formula; symmetry; method; result
PbSnSTe; C2/m; hybrid DFT (HSE06); volume of the unit cell (16 atoms) 467.4 Å³
SnS; Pm3̄m, No. 221; PET-MAD-S 1.6 (machine-learned potential); unit-cell volume (2 atoms) 43.89 Å³
WS₃; Pm3̄m, No. 221; DFT-PBEsol; "cell volume V 99.76 Å³; number of atoms in the cell 4"
FrCsAgTlCl₆; F4̄3m, No. 216; PET-MAD-S 1.6 (machine-learned potential); unit cell volume (Z = 4) 1184 Å³
AlBiS2; P2/c; DFT-PBEsol; "unit-cell volume 173.0 Å³; number of atoms in the cell 8"
Sc₄PTe₂Se; P2/m, No. 10; DFT (r2SCAN); "unit-cell volume 179.3 Å³; number of formula units Z 1"
Cs₄CuAuP₂; C2/m, No. 12; r²SCAN+rVV10; "cell volume V 522.6 Å³; number of atoms in the cell 16; volume per atom 32.66 Å³"
CoCu; Cm, No. 8; PET-OMat-S (machine-learned potential); "conventional cell volume 136.3 Å³; number of formula units Z 6"
InS; C2/m, No. 12; PBE+D3(BJ); "unit cell volume 183.9 Å³; number of formula units Z 4"
C15 PrMg₂; -; DFT-PBE; "conventional cell volume (Z = 8) 662.6 Å³; volume per atom 27.61 Å³"
BiScTe₃; R3m, No. 160; r²SCAN+rVV10; "unit cell volume (hexagonal axes) 484.1 Å³; number of formula units Z 3"
ScGaS₃; Pmn2₁, No. 31; DFT (r2SCAN); conventional cell volume (10 atoms) 216.4 Å³
Mg₆RhAu₅; Cmmm, No. 65; DFT (r2SCAN); "volume of the conventional unit cell 407.0 Å³; number of formula units Z 2; volume per atom 16.96 Å³"
Mn6GeSi; P-6m2; DFT (r2SCAN); "unit-cell volume 104.9 Å³; number of atoms in the cell 8"
Ti₂Mo; I4/mmm, No. 139; DFT (r2SCAN); "unit cell volume 99.12 Å³; number of formula units Z 2"
tetragonal scheelite BiVO₄; -; r²SCAN+rVV10; "unit cell volume 302.2 Å³; number of formula units Z 4"